Computed values

Compound, Symmetry, Case, Functional, Result
Sn0.633Ge0.367, "Fd-3m, #227", randomly mixed alloy, r²SCAN, average first-neighbour Ge–Ge interatomic distance 2.53 Å; average germanium–tin nearest-neighbour (NN) separation 2.67 Å; average first-neighbour Sn–Sn interatomic distance 2.81 Å
Sc0.75Hf0.25Ge2, "Cmcm, #63", randomly mixed alloy, r²SCAN, average hafnium–germanium nearest-neighbour (NN) separation 2.89 Å; average scandium–germanium nearest-neighbour (NN) separation 2.90 Å